## NaEu(C2O4)(SO3)·3H2O (space group P-1), (01-1) slab, terminated by a half-occupied layer of H over H
r²SCAN+rVV10 results
surface formation energy: 0.44 J m-2

## Ca7BeMn8Te8O48 (space group P1), (101) slab
r²SCAN+U results
remark: may be polar
surface formation energy: 1.12 J m-2

## MnF2 (space group Pbcn), (110) slab
r²SCAN+U results
surface formation energy: 0.60 J m-2

## purple plague (AuAl2) (space group Fm-3m), (111) slab, terminated by Al over Au
r2SCAN results
surface formation energy: 1.21 J m-2

## Sr16WSi7O32 (space group P1), (100) slab
r2SCAN results
surface formation energy: 0.84 J m-2

## LaNi3Cu2 (space group P6/mmm), (21-31) slab, NSP calculation
r2SCAN results
surface formation energy: 1.74 J m-2

## CaAuIn (space group Pnma), (100) surface, 10.9 Å film
PBEsol results
surface formation energy: 0.91 J m-2

## SrCuGa (space group P213), (211) slab
r2SCAN results
surface formation energy: 0.90 J m-2

## Pd5HgZn2 (space group I4/mmm), (001) surface
r²SCAN+rVV10 results
surface formation energy: 1.68 J m-2

## CaLa3H8 (space group Pm-3m), (221) slab
r2SCAN results
surface formation energy: 0.74 J m-2

## Ag3Zn3Al (space group P63/m), (0001) surface, 11.1 Å film
HSE06 results
remark: doubtful: it includes the strain energy of another functional's geometry
surface formation energy: 0.81 J m-2

## ScPo (space group P63/mmc), (11-20) slab
PBEsol results
surface formation energy: 0.70 J m-2

## PdNi3GeSi (space group P3m1), (11-20) slab, 5.9-Å-thick slab
r2SCAN results
surface formation energy: 1.62 J m-2

## BaThS2 (space group R-3m), (0001) surface
r2SCAN results
surface formation energy: 0.84 J m-2

## 3C-SiC, (110) slab
r²SCAN+rVV10 results
surface formation energy: 3.42 J m-2
experiment: SiC (phase not stated): mean surface energy 2.8 J/m² (ceramic)

## LaCu2In2 (space group C2/m), (310) slab
PBEsol results
surface formation energy: 0.92 J m-2

## BaCo2N2 (space group I4/mcm), (101) surface, 7.5 Å film
PBEsol results
surface formation energy: 1.19 J m-2

## Zn3S2Te (space group P3m1), (11-20) slab, 5.9-Å-thick slab
r2SCAN results
surface formation energy: 0.37 J m-2

## NiRh4In3 (space group Im-3m), (110) slab
PBEsol results
surface formation energy: 1.60 J m-2

## NaBi2 (space group P4/nmm), (001) surface
r²SCAN+rVV10 results
surface formation energy: 0.26 J m-2

## Sr(NO3)2 (space group Pa-3), (110) slab
r2SCAN results
surface formation energy: 0.31 J m-2

## SrPdF6 (space group R-3m), (11-20) slab, 10.9-Å-thick slab
optB88-vdW results
remark: doubtful: it includes the strain energy of another functional's geometry
surface formation energy: 0.39 J m-2

## Ba2LuWO6 (space group Fm-3m), (110) surface, 11.7 Å film
HISS results
remark: doubtful: it includes the strain energy of another functional's geometry
surface formation energy: 1.16 J m-2

## Co (space group P6/mmm), (11-20) slab, 9.7-Å-thick slab
HSE06 results
remark: doubtful: it includes the strain energy of another functional's geometry
surface formation energy: 1.07 J m-2
experiment: Co (phase not stated): mean surface energy 2.282 J/m² (high temperature, printed temperature unit doubtful)